First-principles data

- Y<sub>3</sub>Tl intermetallic [Pm-3m], (100) facet: DFT-r2SCAN (remark: on the YTl side of (100), with the saddle 0.08 eV below the gas) energy barrier for dissociating gaseous NH<sub>3</sub> on the surface (r²SCAN) 0.00 eV